{"compound": "Pd6TeO8", "space_group": "Fm-3m", "system": "(100) surface", "method": "r²SCAN+rVV10", "γ_surf [J m-2]": 1.10}
{"compound": "Sc3RuSi3", "space_group": "#62", "system": "(100)-oriented surface, outermost layer Sc, subsurface RuSi", "method": "DFT-r2SCAN", "γ_surf [J m-2]": 1.92}
{"compound": "Gd2RuO6", "space_group": "#147", "system": "(02-21)-oriented surface", "method": "DFT-r2SCAN", "remark": "perhaps lowered by a distortion", "γ_surf [J m-2]": 0.84}
{"compound": "Nd3GdAl4O12", "space_group": "#6", "system": "(001)-oriented surface", "method": "DFT-r2SCAN", "γ_surf [J m-2]": 1.81}
{"compound": "Mg2ZnS3", "space_group": "#9", "system": "(101)-oriented surface", "method": "DFT-r2SCAN", "γ_surf [J m-2]": 0.63}
{"compound": "α-BeH2", "system": "(110)-oriented surface", "method": "DFT-r2SCAN", "γ_surf [J m-2]": 0.19}
{"compound": "melilite-type Y2Be2SiO7", "system": "(111)-oriented surface", "method": "DFT-r2SCAN", "remark": "may be polar", "γ_surf [J m-2]": 1.64}
{"compound": "orthorhombic BaSi2", "system": "(100)-oriented surface", "method": "DFT-r2SCAN", "γ_surf [J m-2]": 0.53}
{"compound": "Ba4Tc6O19", "space_group": "I23", "system": "(111) surface", "method": "DFT-r2SCAN", "γ_surf [J m-2]": 0.69}
{"compound": "V5Si4", "space_group": "#62", "system": "(121)-oriented surface", "method": "DFT-r2SCAN", "γ_surf [J m-2]": 2.09}
{"compound": "Pt2B", "space_group": "#194", "system": "(10-11)-oriented surface, 9.8 Å film", "method": "DFT-r2SCAN", "γ_surf [J m-2]": 1.11}
{"compound": "YCu4Zn2", "space_group": "#139", "system": "(100)-oriented surface, 12.7 Å film", "method": "DFT-HSE06", "remark": "doubtful: it includes the strain energy of another functional's geometry", "γ_surf [J m-2]": 1.35}
{"compound": "Hf5Ru4Ni", "space_group": "#123", "system": "(110)-oriented surface, 4.5 Å film", "method": "MACE-MPA-0 (machine-learned potential)", "γ_surf [J m-2]": 1.92}
{"compound": "Ca2Pb2MgSnTe6", "space_group": "#12", "system": "(111)-oriented surface", "method": "r²SCAN+rVV10", "γ_surf [J m-2]": 0.46}
{"compound": "Ta2Co", "space_group": "#140", "system": "(100)-oriented surface, 12.1 Å film", "method": "SG4", "remark": "doubtful: it includes the strain energy of another functional's geometry", "γ_surf [J m-2]": 3.31}
{"compound": "Ge2Te3", "space_group": "#166", "system": "(0001)-oriented surface", "method": "r²SCAN+rVV10", "γ_surf [J m-2]": 0.18}